DFT results

LiAl2VN4 [I-42m], C on N's site by r²SCAN => room-temperature linewidth of the acceptor emission band 0.51 eV